Calculated properties

- MgO$_{2}$H$_{2}$ (0001)/KPrS$_{2}$ (0001): r2SCAN+rVV10 work per unit area to separate the interface into two free surfaces 0.37 J/m², shortest nearest-neighbour distance across the interface 2.41 Å, potential step due to the interface dipole -0.16 eV
- Pm-3m TiTc(100) on P-3m1 SnS2(0001): r2SCAN+rVV10 (remark: this method failed a lab check: work of separation) work per unit area to separate the interface into two free surfaces 4.17 J/m²
- Cd (0001)/NbGe$_{2}$ (0001): r2SCAN+rVV10 work per unit area to separate the interface into two free surfaces 1.63 J/m², shortest nearest-neighbour distance across the interface 2.95 Å, contact potential difference -0.37 eV
- TaN (10-11) [P-6m2]/In$_{6}$S$_{7}$ (001): r2SCAN+rVV10 (remark: this method failed a lab check: work of separation) work per unit area to separate the interface into two free surfaces 2.90 J/m²